Simulation summary

[HSE06 with spin–orbit coupling] α-Na2MgPb, conduction electrons: thermopower at 900 K for a doping level of 1e+18 cm⁻³ = -25 uV/K, thermopower at 900 K for a doping level of 1e+19 cm⁻³ = -28 uV/K, thermopower at 900 K for a doping level of 1e+20 cm⁻³ = -60 uV/K, thermopower at 900 K for a doping level of 1e+21 cm⁻³ = -90 uV/K
[r²SCAN+rVV10] tetragonal AgInSe2(101)/hexagonal AlN(11-20) interface: interface separation energy = 0.745 J m⁻², shortest nearest-neighbour distance across the interface = 2.18 Å, interface dipole potential step ΔV = 0.228 eV